Formula  Symmetry  Case  Theory  Remark  Result
RbAg(NO3)2  P21/c  -  r²SCAN  -  occupation n_2p per O atom 4.5; barycentre of the filled part of the O 2p band referenced to the valence band edge Ev -3.79 eV
Zr₂Pt₂Cu₂InAl  P-4m2  -  r²SCAN  -  λ_dip (reflectance) 410 nm; reflectivity at the dip 41 %
orthorhombic SiSe₂  Ibam  Cr on the Si site  r²SCAN+rVV10 with HSE06 band edges  further charges may be stable  ZPL energy for electron capture by the 0 charge state 1.43 eV; average phonon energy for electron capture in charge state 0 29 meV
InGaP₂S₈  P222  -  r²SCAN+rVV10  elastically unstable  crystal density 2.58 g/cm3
CsLuCdS3  Cmcm  -  MACE-MPA-0 (machine-learned potential)  -  G_VRH 14.73 GPa; Young's modulus (Voigt–Reuss–Hill average) 36.43 GPa; polycrystalline Poisson's ratio ν (Hill average) 0.236; polycrystalline longitudinal sound velocity 2.948 km/s; polycrystalline shear wave velocity 1.732 km/s; θD^el 185.8 K
TiCr₅  C2/m  -  GGA-PBEsol  without LO-TO splitting  top zone-centre optical mode 361 cm^-1
BSe  R-3m  -  r²SCAN+rVV10  -  E_form -0.23 eV/atom
Pt₃Pd₃Ag₃In₂Si  Cmm2  -  DFT-LDA  doubtful: it includes the strain energy of another functional's geometry  E_form -0.30 eV/atom
NbNiRuIr  Pmmm  -  r²SCAN  -  plasma frequency 5.42 eV; Fermi-surface rms average of vF 5.28 ×10⁵ m/s; ρ0λ product 9.65 ×10⁻¹⁶ Ω m²; smallest principal plasma frequency 4.71 eV; ωp,max 6.08 eV; product of resistivity and electron mean free path along the most favourable axis 7.74 ×10⁻¹⁶ Ω m²
TiV₂Si₆  C222  -  r²SCAN  -  bulk modulus 175 GPa
Ca₃SeC₃  P-6m2  -  r²SCAN  -  calculated smallest direct gap 2.233 eV
CaMg₂Hg₃O₆  C2/m  -  HSE  -  polycrystalline longitudinal sound velocity 4.133 km/s; polycrystalline shear wave velocity 1.922 km/s; θD^el 263.4 K
monolayer WSSe (S side down) on Ru(0001)  -  -  r²SCAN+rVV10 with HSE06 band edges  this method failed a lab check: a barrier's change between two contacts, against spectra  electron Schottky barrier 0.675 eV; hole Schottky barrier 1.25 eV
Nb₂RhPd₆  C2/m  -  r²SCAN  -  reflectivity at 450 nm 60 %; reflectivity at 550 nm 60 %; reflectivity at 633 nm 59 %; reflectivity at 650 nm 59 %
FrZnCrF₆  Imma  -  r²SCAN+U  -  Vzz(Fr) -2.26 ×10²¹ V/m²; asymmetry parameter η of the Fr EFG tensor 0.98; Vzz(Zn) -3.67 ×10²¹ V/m²; asymmetry parameter η of the Zn EFG tensor 0.05; Zn quadrupolar coupling magnitude 10.8 MHz; highest zero-field quadrupole resonance frequency of the Zn nuclei 3.25 MHz
Ti₃InC₂ MAX phase  -  -  r²SCAN  -  density of states at the Fermi energy 0.27 per eV per atom
CeTiAsO₂  Cmcm  -  r²SCAN  -  shortest Ti–O distance 1.91 Å; shortest Ce–O distance 2.45 Å; shortest Ti–As distance 2.63 Å
La₂AsTe  P4/mmm  -  WC  -  density of states N(E) averaged over approximately EF ± 0.2 eV 0.401 states/eV per atom; mean Fermi velocity ⟨vF⟩ 6.537 10⁵ m/s
Na₃NpO₄(OH)₂  Fdd2  mobile holes (h⁺)  r²SCAN + SOC  The undoped crystal's own electrons and holes change the coefficient by 10 μV/K or more up to 10¹⁸ per cm³ at 900 K, and the second set's often at heavier doping and lower temperature too. Those values hang on the gap, and on giving electrons and holes the same relaxation time. r2SCAN usually makes a gap too narrow. HSE06 gives these bands a gap of 3.14 eV; The holes are so heavy that they may hop rather than move in bands, which the calculation assumes  thermopower at 900 K for a doping level of 1e+18 cm⁻³ 748 μV/K; thermopower at 900 K for a doping level of 1e+19 cm⁻³ 590 μV/K; thermopower at 900 K for a doping level of 1e+20 cm⁻³ 393 μV/K; thermopower at 900 K for a doping level of 1e+21 cm⁻³ 193 μV/K
KF  -  K migration by the vacancy mechanism, rock-salt, charge -1  r²SCAN  -  migration barrier for a nearest-neighbor hop of 3.76 Å 0.71 eV
Ta₁₅Nb  Cmmm  -  HSE12s  -  density of states N(E) averaged over approximately EF ± 0.4 eV 1.143 states/eV per atom
C₂H₄K₂N₂O₅  P2₁/c  self-localized electron  r²SCAN+rVV10  -  trapping energy E_trap 1.20 eV; level depth from the CBM (E_CBM − E) 2.77 eV; lattice deformation energy 1.57 eV
Pu₂ZnSi₃  Fmmm  -  r²SCAN  -  plasma frequency 1.53 eV; Fermi-surface rms average of vF 1.49 ×10⁵ m/s; ρ0λ product 35.7 ×10⁻¹⁶ Ω m²; smallest principal plasma frequency 1.30 eV; ωp,max 1.78 eV; product of resistivity and electron mean free path along the most favourable axis 27.7 ×10⁻¹⁶ Ω m²
Cs₂LiHg₃F₁₂  R-3  -  r²SCAN shifted to the HSE06 gap  -  calculated E_onset − Eg 0.03 eV; energy at which direct absorption first reaches 10 per micrometre 2.37 eV; direct-transition absorption coefficient α(589 nm) 0.00 per μm; ideal solar cell efficiency for a 0.5 μm thick absorber with direct absorption only 4.5 %